Simulation summary

| crystal | space group | system | experimental value | theory | result |
|---|---|---|---|---|---|
| Li$_2$PbGeS$_4$ | I$\bar{4}$2m, no. 121 | using the r²SCAN-relaxed structure | band gap 2.41 eV (tetragonal) | G0W0@r2SCAN | calculated VBM–CBM gap 3.5 eV |
| Bi6SnSe10 | R-3m | - | - | r2SCAN+rVV10 | density of states effective mass for electrons 0.23 mₑ; conduction band effective density of states N$_c$ at 300 K 2.8e+18 cm^-3; energy difference between the first and second conduction bands 0.06 eV; hole mass 1.2 mₑ; m$_h$* (DOS) 0.73 mₑ; effective density of states in the valence band at 300 K 1.6e+19 cm^-3 |
| Fr$_2$VI$_5$ | Fmm2, no. 42 | - | - | r2SCAN+U+rVV10 | conduction-band effective mass along a 23 mₑ |
| CsH$_3$PO$_3$F | P2$_1$/c, no. 14 | - | - | r2SCAN+rVV10 | modulus of rigidity (G) 8.8 GPa; Young's modulus 23.2 GPa; Poisson's ratio (μ) 0.32; crystallographic density D$_x$ 3.24 g/cm3; incompressibility K 20.9 GPa; universal anisotropic index 1.3 |